Computed values

Zr2Ta3Ir (space group P6_3/mmc)
functional: r2SCAN
average Bader charge of Zr: 1.37 e
average Bader charge of Ta: -0.11 e
average Bader charge of Ir: -2.42 e

Mg3In2S6 (space group R3)
functional: r2SCAN+rVV10
average Mg vibrational frequency ω_av: 261 cm⁻¹
average In vibrational frequency ω_av: 124 cm⁻¹
average S vibrational frequency ω_av: 240 cm⁻¹

Ba2Ca3InAl5 (space group P-6m2)
functional: r2SCAN
reflectance at 450 nm: 50 %
reflectance at 550 nm: 53 %
reflectance at 633 nm: 50 %
reflectance at 650 nm: 49 %

buetschliite (K2Ca(CO3)2)
functional: HSEsol
computed E_g: 6.22 eV

Sr4ZnAl (space group P4/mmm)
functional: r2SCAN
modulus of rigidity (G): 13.5 GPa
modulus of elasticity: 33.0 GPa
Poisson's coefficient ν: 0.22
crystal density: 3.21 g/cm^3
K: 19.3 GPa
universal elastic anisotropy (A_U): 0.24

MgPtAgZn (space group F-43m)
functional: r2SCAN
Pt 5d contribution to N(E_F) in states per eV per Pt atom: 0.22
Ag 4d contribution to N(E_F) in states per eV per Ag atom: 0.040
Zn 3d contribution to N(E_F) in states per eV per Zn atom: 0.006

Sc2In2Al3N7 (space group Cm), -2.4% [010] uniaxial strain
functional: PBEsol
average electron effective mass: 0.86 m₀

Ti2Ge (space group P-62m)
functional: r2SCAN
compression modulus: 141 GPa